Simulation summary

compound, space group, theory, result
LaNbSi3, P63/mmc, r²SCAN, first-neighbor distance r(Si–Si) 2.41 Å; distance between the nearest niobium and silicon atoms 2.64 Å; distance between the nearest lanthanum and silicon atoms 3.14 Å
PbMnPa2O8, "Cmmm, #65", r²SCAN, distance between the nearest manganese and oxygen atoms 1.94 Å; distance between the nearest protactinium and oxygen atoms 2.14 Å; distance between the nearest lead and oxygen atoms 2.35 Å
LiFe(AsO4)(CO3), "P1, #1", r²SCAN+U, distance between the nearest carbon and oxygen atoms 1.23 Å; distance between the nearest arsenic and oxygen atoms 1.66 Å; distance between the nearest iron and oxygen atoms 1.86 Å; distance between the nearest lithium and oxygen atoms 1.92 Å
C13H13NO3, "P21, #4", r²SCAN+rVV10, distance between the nearest carbon and hydrogen atoms 1.08 Å; distance between the nearest carbon and oxygen atoms 1.23 Å; first-neighbor distance r(C–C) 1.34 Å; distance between the nearest carbon and nitrogen atoms 1.38 Å